DFT results

r2SCAN+rVV10 run on HoCu2Ge2 in I4/mmm finished: ω_p (maximum over directions) = 4.96 eV, ħω_p,max − ħω_p,min = 0.63 eV